First-principles data

We ran DD-r2SCANH with spin-orbit coupling on Cu2 Mg1 S2 Se2 Si1 [No. 5] and found that its excess of the smallest direct bandgap over the fundamental bandgap at the DD-r2SCANH level is 0.00 eV.
We ran DD-r2SCANH with spin-orbit coupling on Ba3 In2 O6 [No. 139] and found that its excess of the smallest direct bandgap over the fundamental bandgap at the DD-r2SCANH level is 0.72 eV.